Computed values

Calculations on In$_4$Al$_3$Sb$_2$As$_5$ (R3m, #160) with GGA-PBEsol yield a cell volume (hexagonal axes, 42 atoms) of 1162 Å³ and a volume per atom of 27.66 Å³. Calculations on Cs3K2AuBi2 (R-3m) with GGA-PBEsol yield a unit-cell volume (hexagonal axes, Z = 3) of 998.4 Å³ and a volume per atom of 41.60 Å³. With GGA-PBEsol, we obtain for PtCo$_5$Al$_6$ (Cmmm, #65) a volume of the unit cell of 283.3 Å³ and a number of formula units Z of 2. With GGA-PBE, we obtain for LiScI$_4$ (C2, #5) a conventional cell volume of 2454 Å³ and a number of atoms in the cell of 36. Calculations on In$_3$Ga$_3$Al$_4$P$_6$Sb$_4$ (Cm, #8) with r²SCAN yield a unit cell volume of 1013 Å³ and a number of atoms in the cell of 40. Calculations on Ag$_2$Au$_3$In$_5$ (Pm, #6) with LDA yield a volume of the unit cell of 204.0 Å³ and a number of formula units Z of 1. With HSE, we obtain for BaHfTa$_2$O$_8$ (P-3m1, #164) a cell volume of 217.1 Å³ and a number of formula units Z of 1. With r²SCAN+U, we obtain for NiCrF6 (R-3) a conventional cell volume (hexagonal axes, Z = 3) of 280.6 Å³. Calculations on ordered PbTe$_{0.5}$Se$_{0.5}$ (Pmmm, #47) with GGA-PBEsol yield a volume of the unit cell of 371.1 Å³, a number of atoms in the cell of 12 and a volume per atom of 30.92 Å³. Calculations on CaIn$_2$S$_4$ (calcium indium sulfide) (R-3m, #166) with r²SCAN+rVV10 yield a unit cell volume (hexagonal axes) of 533.4 Å³, a number of atoms in the cell of 21 and a volume per atom of 25.40 Å³. Calculations on alpha-nickel(II) sulfide with r²SCAN yield a volume of the conventional unit cell (Z = 2) of 52.59 Å³. With r²SCAN, we obtain for MnAl2Ge (P63/mmc) a conventional cell volume of 114.6 Å³ and a number of formula units Z of 2. With r²SCAN+rVV10, we obtain for LaAgMgCd$_4$ (P4/mmm, #123) a cell volume (7 atoms) of 172.8 Å³. Calculations on Nb2MoWSe8 (Pmm2) with r²SCAN+rVV10 yield a unit cell volume (12 atoms) of 256.8 Å³. Calculations on LiN (Pmmm, #47) with r²SCAN yield a volume of the conventional unit cell of 36.16 Å³, a number of formula units Z of 2 and a volume per atom of 9.040 Å³. Calculations on TlAg$_3$Zn$_8$Al$_4$Te$_{16}$ (P-4m2, #115) with HSEsol yield a cell volume (Z = 1) of 956.5 Å³. With TPSS, we obtain for ZrC (zirconium carbide) (P6$_3$/mmc, #194) a unit cell volume (4 atoms) of 52.13 Å³. With rev-vdW-DF2, we obtain for CdAt$_2$ (P6$_3$mc, #186) a cell volume of 233.4 Å³, a number of atoms in the cell of 6 and a volume per atom of 38.90 Å³. Calculations on GaAlSTeSe (P1, #1) with PET-OMAD-S (machine-learned potential) yield a cell volume V (10 atoms) of 257.4 Å³. With vdW-DF3-opt2, we obtain for orthorhombic barium carbonate (Pnma, #62) a unit-cell volume (Z = 4) of 299.8 Å³ and a volume per atom of 14.99 Å³. With PBE+U, we obtain for Eu$_2$NiGa$_{10}$ (I4/mmm, #139) a unit cell volume of 512.5 Å³, a number of formula units Z of 2 and a volume per atom of 19.71 Å³. With r²SCAN, we obtain for Rb$_5$BrF$_4$ (R-3m, #166) a cell volume (hexagonal axes) of 761.4 Å³ and a number of atoms in the cell of 30. Calculations on Ni8GeSi7 (Pm) with GFN1-xTB (tight binding) (remark: doubtful: it relaxed to a cell whose proportions differ from the given one's by over 8%) yield a cell volume V of 222.4 Å³ and a number of atoms in the cell of 16. Calculations on GaAl2Br9 (P-3m1) with GGA-PBE yield a unit cell volume (12 atoms) of 404.1 Å³. Calculations on ZnNi$_2$V$_2$O$_8$ (Cmce, #64) with HSE yield a unit cell volume (Z = 4) of 564.5 Å³. Calculations on BeB$_4$O$_4$N$_2$ (C222, #21) with r²SCAN yield a unit cell volume (22 atoms) of 142.8 Å³. With r²SCAN, we obtain for InSn (P21/m) a unit cell volume of 107.5 Å³ and a number of formula units Z of 2. With r²SCAN+D3(BJ), we obtain for BiSbSe3 (C2/m) a unit cell volume of 570.1 Å³, a number of atoms in the cell of 20 and a volume per atom of 28.50 Å³. Calculations on ZrV$_2$N (P4/nmm, #129) with PET-MAD-S 1.6 (machine-learned potential) yield a volume of the conventional unit cell (8 atoms) of 104.3 Å³. Calculations on TiSn$_4$Ge$_3$O$_{12}$ (R-3, #148) with r²SCAN yield a cell volume V (hexagonal axes, 120 atoms) of 1872 Å³. Calculations on V$_2$MoPd (P4/nmm, #129) with r²SCAN yield a volume of the unit cell of 114.1 Å³ and a number of atoms in the cell of 8. Calculations on RhCu$_2$ (P-3m1, #164) with vdW-DF-C09 yield a volume of the unit cell (3 atoms) of 36.98 Å³.